According to r2SCAN, orthorhombic CaGePtZn2 in Imm2 has a magnitude of the Ge quadrupole coupling constant of 13.1 MHz and a highest zero-field quadrupole resonance frequency of the Ge nuclei of 2.15 MHz. At the r2SCAN level, orthorhombic AsCdNaO4 in Pnma shows an energy above the ground-state hull of 0.0 meV atom⁻¹, a cohesive energy (E_coh) of 3.99 eV per atom and a calculated density of 4.75 g cm⁻³. According to r2SCAN, the orthorhombic Al7As14Ga8Ge2Si (100) surface in Fmm2 (remark: on the Ga2Al2GeAs3 side of (100), with the saddle 0.58 eV below the gas) has a kinetic barrier to dissociative adsorption of NH3 gas with the r2SCAN meta-GGA of 0.00 eV. At the PET-OMat-S (machine-learned potential) level, tetragonal AlMnSn in I4mm shows an elastic stiffness coefficient c44 of 102.5 GPa, a VRH Poisson's ratio of 0.299, a vL (polycrystal) of 5.719 km/s, a shear sound speed (polycrystalline) of 3.063 km/s and a Debye temperature from elastic wave velocities of 407.1 K. At the HSE06 level, a H interstitial defect in cubic C3O9Y2 in I2_13 shows a (+/-) transition level above the valence band of 4.17 eV and a (+/-) transition level below the conduction band of 3.56 eV. At the r2SCAN level, monoclinic CdCuNaSe2 in P2/c shows an effective electron mass at 11° to the a* axis of 0.24 m₀, an effective mass mn* for electrons 11° away from the c axis of 0.31 m₀ and an electron effective mass along b of 0.57 m₀. According to HSE06, trigonal CSi5 in P3m1 has an atomic volume of 17 Å^3/atom. At the HSE06 level, a defect pair of a H interstitial defect and a Mg substitutional on Si in α-quartz O2Si in P3_221 shows a binding energy for Fermi energy at mid-gap (positive if bound) of 3.50 eV. According to HSE06, TlVO2(TeO3) in Pna21 has a computed electronic band gap of 3.5 eV. According to r2SCAN, BiTiNbO6 in Pna21 has a calculated density of 6.67 g cm⁻³, an energy above the lowest-energy combination of other phases of 12 meV atom⁻¹ and a cohesive energy (E_coh) of 6.02 eV per atom. At the r2SCAN level, LaNi3Ga4 in P4/mmm shows an average atomic basin volume of lanthanum from Bader analysis of 21.0 Å³, an average atomic basin volume of nickel from Bader analysis of 15.7 Å³ and an average atomic basin volume of gallium from Bader analysis of 15.6 Å³. At the r2SCAN level, orthorhombic Al6Mn6Y in Imm2 shows an avg. Bader charge (Y) of 1.59 e, an avg. Bader charge (Mn) of -0.58 e and an avg. Bader charge (Al) of 0.32 e. At the PBEsol level, monoclinic Hf2O6W in C2 shows a mean bond length at the Hf site for 4-fold coordination of 1.942 Å. According to HSE06+D3(BJ), triclinic C6H14CuN4O12 in P-1 (remark: doubtful: it includes the strain energy of another functional's geometry) has a formation energy from the elements of -0.9 eV per atom. According to r2SCAN, Zn5In2Te8 in C2 (temperature: 300, grain: 20) has a lattice thermal conductivity along the most conductive direction at 300 K (BTE, r2SCAN) of 5.16 W m-1 K-1, an isotopically pure average lattice thermal conductivity at 300 K (r2SCAN, BTE) of 4.51 W m-1 K-1, a four-phonon scattering fraction for heat-carrying modes at 300 K from the Boltzmann transport equation with r2SCAN of 12.0 %, a phonon mean free path at which the normalized cumulative κL reaches 0.5 (BTE with r2SCAN, T = 300 K) of 116.8 nm, a lattice thermal conductivity along the a axis at 300 K from the Boltzmann transport equation with r2SCAN of 4.76 W m-1 K-1 and a κL along b at 300 K (r2SCAN, phonon BTE) of 3.39 W m-1 K-1. At the r2SCAN level, Ni4ZnAl in C2/m shows a C44 of 112 GPa, a C55 of 69.4 GPa, a C66 of 59.5 GPa, a C15 of -29.7 GPa, a C25 of -22.4 GPa and a C35 of 55.2 GPa. At the r2SCAN level, tetragonal PdRh2Y3 in P4/mmm shows a minimum Y–Rh interatomic distance of 2.95 Å and a minimum Y–Pd interatomic distance of 3.02 Å. At the a calculation of effective masses (r²SCAN on HSE06's structure, without spin-orbit coupling) level, rhombohedral Ca3MoO6 in R-3 shows a vertical energy spacing from the valence band edge to the next band below of 0.14 eV. According to HSE06, O vacancy in amorphous LaAlO3 (remark: this method missed its lab check; a learned potential made the glass) has a trap level σ over sites (vertical transition +2 → +1, energies from Ev) of 0.28 eV, a trap level σ over sites (vertical transition +1 → +2, energies from Ev) of 1.00 eV, a trap level σ over sites (vertical transition +1 → 0, energies from Ev) of 0.57 eV, a trap level σ over sites (vertical transition 0 → +1, energies from Ev) of 0.86 eV and a trap level σ over sites (vertical transition -1 → 0, energies from Ev) of 0.38 eV. At the r2SCAN level, orthorhombic BaNi5Si2 in Immm shows a hyperbolic bandwidth of 0.00 eV and an average interband ε₂ between 800 and 2500 nm of 35. At the LDA level, orthorhombic CdS2Se2Zn3 in Amm2 (remark: without LO-TO splitting) shows a highest phonon wavenumber at q = 0 (without LO–TO splitting) of 311 1/cm. At the r2SCAN level, Ce3ReN6 in Cmc21 shows a magnetization M of 0.1 Bohr magnetons per atom. At the r2SCAN level, monoclinic B2Ni5 in C2/c shows a formation energy from the elements of -0.3 eV per atom. According to r2SCAN, trigonal MnO2S2Sr2Zn in P3m1 (at 300 K) has a lattice contribution to the thermal conductivity of 5.3 W m-1 K-1, a monoisotopic lattice thermal conductivity of 5.3 W m-1 K-1, a lattice thermal conductivity at a grain size of 100 nm of 3.5 W m-1 K-1, a lattice contribution to the thermal diffusivity of 2.8 mm²/s, an isochoric heat capacity per unit volume of 1.88 MJ/(m³ K) and a heat-capacity-weighted anharmonic phonon linewidth as a percentage of frequency of 1.9.